Computed values

Hf2RhGe (P21/m) / r2SCAN / energy above hull: 73 meV/atom / cohesive energy: 6.30 eV/atom / states at Fermi level: 0.74 per eV per atom / unenhanced Sommerfeld coefficient: 6.96 mJ/(mol K²) / density: 12.04 g/cm³ / formation energy with spin-orbit coupling: -0.794 eV/atom
Y6Ni2Zn (Immm) / r2SCAN / energy above hull: 3 meV/atom / cohesive energy: 4.21 eV/atom / states at Fermi level: 0.88 per eV per atom / unenhanced Sommerfeld coefficient: 18.63 mJ/(mol K²) / density: 5.34 g/cm³
rhombohedral Pb$_{4}$Ti$_{6}$Zr (R$\bar{3}$m) / r2SCAN / energy above hull: 0.0 meV/atom / cohesive energy: 4.30 eV/atom / states at Fermi level: 0.56 per eV per atom / unenhanced Sommerfeld coefficient: 14.6 mJ/(mol K²) / density: 8.96 g/cm³ / formation energy with spin-orbit coupling: -0.217 eV/atom
trigonal Bi$_{2}$AgNi (P$\bar{3}$m1) / r2SCAN / energy above hull: 46 meV/atom / cohesive energy: 2.98 eV/atom / states at Fermi level: 0.36 per eV per atom / unenhanced Sommerfeld coefficient: 3.44 mJ/(mol K²) / density: 10.75 g/cm³ / formation energy with spin-orbit coupling: 0.087 eV/atom
glassy Ta–Cu–N (51 at.% Ta, 27 at.% Cu and 22 at.% N) / r2SCAN (remark: a learned potential made the glass) / states at Fermi level: 0.45 per eV per atom / bare Sommerfeld coefficient: 1.3 ×10⁻⁴ k_B/K per atom
trigonal Sn$_{2}$Zn$_{2}$YbBa (P$\bar{3}$m1) / r2SCAN / energy above hull: 2 meV/atom / cohesive energy: 2.87 eV/atom / states at Fermi level: 0.32 per eV per atom / unenhanced Sommerfeld coefficient: 4.56 mJ/(mol K²) / density: 6.96 g/cm³ / formation energy with spin-orbit coupling: -0.622 eV/atom
orthorhombic Bi$_{3}$Sr$_{6}$O (Cmc2$_{1}$) / r2SCAN+rVV10 / energy above hull: 147 meV/atom / cohesive energy: 3.58 eV/atom / states at Fermi level: 0.40 per eV per atom / unenhanced Sommerfeld coefficient: 9.4 mJ/(mol K²) / density: 4.96 g/cm³ / formation energy with spin-orbit coupling: -1.349 eV/atom
orthorhombic Zn$_{2}$AuSrSi (Imm2) / r2SCAN / energy above hull: 63 meV/atom / cohesive energy: 3.00 eV/atom / states at Fermi level: 0.32 per eV per atom / unenhanced Sommerfeld coefficient: 3.75 mJ/(mol K²) / density: 7.42 g/cm³ / formation energy with spin-orbit coupling: -0.445 eV/atom
hexagonal FeZrP (P$\bar{6}$2m), double counting: fixed, bands: pbesol, kelvin: 600 / PBEsol+DMFT at 600 K with a fixed double counting / magnetic ions' share of the states at the poorer edge of the gap by DMFT, taken as 0 if there is no gap or a wide band sets it: 0.00 % / electronic heat capacity coefficient by DMFT: 41.4 mJ/(mol K²)
ScPd6Ge (Amm2) / r2SCAN / energy above hull: 86 meV/atom / cohesive energy: 4.64 eV/atom / states at Fermi level: 0.40 per eV per atom / unenhanced Sommerfeld coefficient: 7.44 mJ/(mol K²) / density: 10.26 g/cm³
trigonal TiSn$_{2}$S$_{3}$Te$_{3}$ (P3m1), on the lattice of Sn2ZrS3Te3 / PBEsol+DMFT / electronic heat capacity coefficient γ: 4.338 mJ/(mol K²)
2H-niobium disulfide (NbS2) (P6$_{3}$/mmc), -0.75% uniaxial strain along [1-100] / PBEsol+DMFT / electronic heat capacity coefficient γ: 7.551 mJ/(mol K²); vs experiment: unstrained NbS2 (2H, P63/mmc): Sommerfeld coefficient = 18 mJ/(mol K²) (approximate value)